Calculated properties

At the r2SCAN level, ScLa7 [Fm-3m] shows a ⟨q_Bader⟩(La) of 0.03 e and a ⟨q_Bader⟩(Sc) of -0.20 e.
According to r2SCAN, Tl2MgNiAl10F36 [P-1] (remark: without scattering by spins) has a κ_L along a at 300 K (BTE, r2SCAN) of 2.26 W/(m·K), a κ_ph(300 K) parallel to b from the Peierls–Boltzmann equation at the r²SCAN level of 2.81 W/(m·K), a lattice thermal conductivity κ_L in the c direction at 300 K from the phonon BTE with the r2SCAN functional of 3.00 W/(m·K), a direction-averaged phonon thermal conductivity of the isotopically pure crystal at 300 K from the Boltzmann transport equation with r2SCAN of 2.68 W/(m·K) and a largest principal value of the r2SCAN BTE lattice thermal conductivity tensor at 300 K of 3.02 W/(m·K).
According to r²SCAN+rVV10, AcBr3(10-10) on rhombohedral Al2O3(0001) has a work of separation (WoS) of 0.394 J/m^2, a minimum distance across the interface d_min of 2.49 angstrom and a potential step due to the interface dipole of -0.774 eV.
According to r²SCAN+rVV10, Ir substituting for Zr in BaZrO3 [I4/mcm] (1 in 6) (remark: doubtful: it includes the strain energy of another functional's geometry) has a ΔE_sub of 8.9 eV.
According to r²SCAN with spin–orbit coupling, HgMgS2 [Cm] has a number density of carriers of each sign without doping at 900 K of 5.6e+15 cm⁻³.
As measured, Na3As (P63/mmc) has a density of 2.36 g/cm³. At the r2SCAN level, Na3As [P63cm] shows an energy above the convex hull of 0.0 meV per atom, a cohesive energy of 2.08 eV/atom and a theoretical density of 2.42 g/cm^3.
According to mBEEF, Ga2LiNaTe4 [I-4] has an atomic volume of 33 Å^3/atom.
According to r²SCAN+rVV10, Cd8Te7Se [F-43m] has a mean force-constant self-term for Cd of 77 N/m, a mean force-constant self-term for Te of 107 N/m and a mean force-constant self-term for Se of 100 N/m.
According to HSE06, Dy2SiO4Se [Pbcm] has an electronic contribution to the dielectric constant of 4.61, a refraction index of 2.15, a linear birefringence of 0.021, a reflectance R (hν < E_g) of 0.133 and an electronic polarisability of 14.6 Å³ per formula unit.
At the r2SCAN level, InCuPd2 [P4/mmm] shows a θ_D from elastic constants of 311.7 K.
According to HSE06, the V_S defect in Nb2Cs5S4Cl9 [Immm] has an ε(1-/0) − E_v of 2.32 eV and an E_c − ε(1-/0) of 0.37 eV.
According to r2SCAN, ZnCo2Y5 [I4/mcm] has a Drude plasma energy ħΩ_p of 1.64 eV, a root mean square (RMS) electron velocity on the Fermi surface of 1.80 ×10⁵ m/s, a ħω_p,min of 1.38 eV and a maximum plasma frequency of 1.75 eV.
According to r²SCAN shifted to the HSE06 gap, AgPdF4 [C2/m] has a refractive index n for 589 nm light polarised at 10° to the c axis of 2.60, an index of refraction at 12° to the a-axis for a wavelength of 589 nm of 3.69 and a refractive index at 589 nm in a direction 6° from the b axis of 4.68.
At the r2SCAN level, Sr10N5Br4Cl [R-3m] shows a zz component of the Cl electric-field-gradient tensor in its principal axis system of 1.45 ×10²¹ V/m², a Cl quadrupolar asymmetry parameter η_Q of 0.00, a magnitude of the Cl quadrupole coupling constant of 2.86 MHz and a highest-frequency Cl NQR line of 1.43 MHz.
According to r²SCAN with HSE06 band edges, HfSi on InAs(110) (remark: this method failed a lab check: a barrier's change between two contacts on one III–V crystal; this method failed a lab check: a barrier's change between two nitrides or other such compounds on Si or Ge) has an n-type Schottky barrier of -0.436 eV and a p-type Schottky barrier of 0.686 eV.
According to r²SCAN and r²SCAN+rVV10, Sb2S3 [C2/m] has a highest LO frequency of the IR-active modes of 352 cm-1.